Calculated properties

Y5Ni2Pt (I4/mcm)
functional: r²SCAN
number of 4d electrons per yttrium atom in filled states: 2.1
yttrium 4d band centre (filled states only, Fermi level at zero): -1.85 eV
number of 3d electrons per nickel atom in filled states: 8.9
nickel 3d band centre (filled states only, Fermi level at zero): -2.00 eV
number of 5d electrons per platinum atom in filled states: 9.0
platinum 5d band centre (filled states only, Fermi level at zero): -3.65 eV